ZnRu$_2$Te$_5$ [Imm2, orthorhombic] / a search for other structures (r2SCAN+rVV10, from learned potentials' guesses) / energy of the lowest-lying other polymorph found by crystal structure prediction with respect to the given structure -21 meV per atom